According to DFT (r2SCAN), SnMnLi2S4 (No. 7) (at 300 K) has a 50% thermal conductivity accumulation frequency of 39 cm⁻¹ and a 90% thermal conductivity accumulation frequency of 92 cm⁻¹.